DFT results

Q: What does PBEsol give for Mn2Fe2Co (C2/m)?
A: The cell volume V is 107.2 Å³ and the number of atoms in the cell is 10.

Q: What does SevenNet-0+D3(BJ) (machine-learned potential) give for SrAsH (P21/m) (remark: doubtful: it relaxed to a cell whose proportions differ from the given one's by over 8%)?
A: The unit cell volume is 132.1 Å³ and the number of formula units Z is 2.

Q: What does PBEsol give for IrNiCu2 (Cm)?
A: The volume of the unit cell (Z = 2) is 95.48 Å³.

Q: What does r²SCAN give for Ba2Rh5B4 (Fmmm)?
A: The unit cell volume is 662.2 Å³ and the number of formula units Z is 4.

Task: estimate the PBEsol result for Ti2GeSi (P21/m).
Answer: volume of the unit cell (8 atoms) 120.4 Å³ and volume per atom 15.05 Å³

Task: estimate the r²SCAN result for YAuGe (Imm2).
Answer: volume of the unit cell 249.5 Å³ and number of atoms in the cell 12

Q: What does PET-OMat-S (machine-learned potential) give for Hf5ZrNi3Pt3Ge6 (Pmm2)?
A: The unit cell volume is 328.2 Å³ and the number of formula units Z is 1.

Task: estimate the r2SCAN+rVV10 result for Tl3Mg2UTe6 (C2/m).
Answer: conventional cell volume 771.6 Å³ and number of formula units Z 2

Q: What does MACE-MPA-0 (machine-learned potential) give for Ba2NaAgCu2O4 (P-1)?
A: The volume of the conventional unit cell is 190.0 Å³ and the number of atoms in the cell is 10.

Task: estimate the PBEsol result for In4AsSb3 (Fmm2).
Answer: unit cell volume 1055 Å³ and number of atoms in the cell 32

Task: estimate the PET-OMat-S (machine-learned potential) result for La2FeAlO6 (P4/mmm).
Answer: cell volume V 113.3 Å³ and number of atoms in the cell 10

Task: estimate the r²SCAN result for Sc5Ag4Al (P4/mmm).
Answer: unit cell volume 198.4 Å³ and number of formula units Z 1

Task: estimate the PET-OMAD-S (machine-learned potential) result for PtCdAl2 (P-3m1).
Answer: unit cell volume (Z = 1) 82.18 Å³ and volume per atom 20.54 Å³

Q: What does HSE06 give for Zr6AgIn (Pm-3)?
A: The unit cell volume (8 atoms) is 174.7 Å³.

Q: What does r²SCAN give for PuNb2O6 (Pmc2_1)?
A: The unit cell volume is 244.4 Å³, the number of atoms in the cell is 18 and the volume per atom is 13.58 Å³.

Task: estimate the PBEsol result for GaAlO3 (Cm).
Answer: unit cell volume 201.8 Å³ and number of atoms in the cell 20

Q: What does LDA give for BeTe (P4_2/mnm)?
A: The cell volume V is 180.4 Å³ and the number of atoms in the cell is 8.

Task: estimate the r²SCAN result for NiPtSi2 (P2_1/m).
Answer: unit cell volume 108.2 Å³ and number of atoms in the cell 8

Q: What does r²SCAN give for Mn2GaAlSi2 (P4mm)?
A: The unit cell volume is 71.70 Å³ and the number of formula units Z is 1.

Task: estimate the r²SCAN result for CaLa2CrO6 (R-3).
Answer: volume of the unit cell (hexagonal axes) 393.9 Å³ and number of formula units Z 3

Q: What does r2SCAN+D3(BJ) give for 1T-TiS2 (P-3m1)?
A: The unit-cell volume (Z = 1) is 57.15 Å³.

Task: estimate the HSE06 result for BaZrO3 (I4/mcm).
Answer: volume of the conventional unit cell 294.6 Å³, number of atoms in the cell 20 and volume per atom 14.73 Å³

Task: estimate the r²SCAN result for TlBaI3 (Cmcm).
Answer: cell volume (Z = 4) 953.0 Å³

Task: estimate the r2SCAN+D3(BJ) result for Ti2Sn3Se10 (C2/m).
Answer: cell volume (30 atoms) 740.9 Å³ and volume per atom 24.70 Å³